Mg3WN4 (space group I-42m) | HSE06 | cell volume V (16 atoms): 206.2 Å³
L12 ScGa3 (space group Pm-3m) | PBE | cell volume V (4 atoms): 70.01 Å³
TaMnCo4Al2 (space group R-3m) | r2SCAN | cell volume V (hexagonal axes, 24 atoms): 293.5 Å³
Tl5Sn3 (space group P4/mmm) | TM | cell volume V (8 atoms): 221.6 Å³
InGaAl2N4 (space group P-42m) | r2SCAN+D3(BJ) | cell volume V (8 atoms): 94.41 Å³ | volume per atom: 11.80 Å³
AlBN2 (space group R3m) | LDA | cell volume V (hexagonal axes, 12 atoms): 96.26 Å³
Ba2SnAs2 (space group P21/c) | r2SCAN+rVV10 | cell volume V (Z = 4): 663.4 Å³
Al2Ga2N2PAs (space group Fmm2) | HSE06 | cell volume V: 498.0 Å³ | number of formula units Z: 4 | volume per atom: 15.56 Å³
Cd2Hg2Mg5ZnSe10 (space group Pm) | PBEsol | cell volume V: 535.0 Å³ | number of formula units Z: 1
Cu5Co3 (space group P-6m2) | PBE | cell volume V: 100.9 Å³ | number of atoms in the cell: 8
Cd2SeTe (space group R-3m) | PET-OMAD-S (machine-learned potential) | cell volume V (hexagonal axes, 12 atoms): 295.3 Å³
NbSTe (space group P3m1) | r2SCAN+rVV10 | cell volume V: 141.7 Å³ | number of atoms in the cell: 6